{"compound": "BaAg2SiS3Se", "space_group": "P1, No. 1", "method": "AM05", "formation energy [eV per atom]": -0.84}
{"compound": "BaSrP2F10", "space_group": "Imm2", "system": "on the lattice of BaSrB2F10", "method": "PBEsol", "hole mass (harmonic mean over directions) [m_e]": 2.188}
{"compound": "C10H10Na2O8S2", "space_group": "P2_1/c, No. 14", "system": "nitrogen dopant on an oxygen site, 4e site (0.18, 0.61, 0.84)", "method": "DD-RSH-CAM", "transition level above valence band (+1/0) [eV]": 1.56, "transition level below conduction band (+1/0) [eV]": 3.88, "transition level above valence band (0/-1) [eV]": 3.46, "transition level below conduction band (0/-1) [eV]": 1.99}
{"compound": "Y6RuO12", "space_group": "R-3, No. 148", "method": "r²SCAN", "other spins edge below the valence band top [eV]": 0.35, "other spins edge above the conduction band bottom [eV]": 0.74}
{"compound": "C12H8CdI2N4O", "space_group": "P2_1, No. 4", "method": "HSE06", "calculated least direct gap [eV]": 2.91, "calculated band gap with spin-orbit coupling [eV]": 2.63, "calculated least direct gap with spin-orbit coupling [eV]": 2.67}
{"compound": "Ca2Hf7O16", "space_group": "R-3, No. 148", "system": "absolute temperature 600 K", "method": "r²SCAN", "cubic forces at classical thermal displacements percent of harmonic": 18, "four phonon percent of heat carrying phonons scattering": 9, "tunnelling percent of conductivity": 32}
{"compound": "BaZrN2", "space_group": "P4/nmm", "method": "AMSET without the carriers' screening of phonons (r²SCAN's bands fitted to HSE06's, with spin-orbit coupling)", "share of polar phonons in the pure crystal's scattering of holes at 600 K [%]": 97, "ratio of the best axis's peak power factor with holes at 600 K by AMSET to the worst axis's at that doping": 19.2, "peak power factor with holes at 600 K by AMSET along the best axis [μW/(cm K²)]": 19.3, "conductivity with 10¹⁹ holes per cm³ at 600 K by AMSET [S/cm]": 11, "mobility with 10¹⁹ holes per cm³ at 600 K by AMSET [cm²/(V s)]": 7}
{"compound": "BaSr2Ag4", "space_group": "Immm, No. 71", "system": "silver vacancy migration, path: the easiest", "method": "r²SCAN on a learned potential's paths", "migration barrier [eV]": 0.54}